crystal, symmetry, system, method, result
intermetallic TaPd4Cu3, I4/mmm, -, r²SCAN, ρλ along the worst axis 21.8 ×10⁻¹⁶ Ω m²
Ag2GaAlSe4 (silver gallium aluminum selenide), I-4, "(110) facet, top layer Se, then AgGa, from the bulk band edges", r²SCAN+rVV10, surface EA 4.51 eV
intermetallic Ba2PtSn, P2_1/m, -, r²SCAN, volume 35.5 Å3/atom
Cu2MgMn3O8 (copper magnesium manganese oxide), R-3m, -, r²SCAN+U, ΔE_f -1.80 eV per atom
CuRhIrS4 (copper rhodium iridium sulfide), Imma, -, r²SCAN, volume 16.9 Å3/atom
Ra2LaSbO6, R-3, -0.75% uniaxial strain along [11-20], GGA-PBEsol, mean electronic dielectric constant ε_∞ 4.475; polarization-averaged long-wavelength refractive index 2.115
ordered Hf0.25Ti0.75O2, P-1, native O interstitial, r²SCAN with HSE06 band edges, emission linewidth at 300 K for electron capture by the -1 charge state 0.75 eV
paratellurite (tellurium dioxide), -, "F-on-O substitution, in the growth that favours it most", r²SCAN with HSE06 band edges, "formation energy (charge +1, Fermi level at VBM) -1.71 eV; formation energy (charge 0, Fermi level at VBM) 1.33 eV; formation energy (charge -1, Fermi level at VBM) 3.94 eV"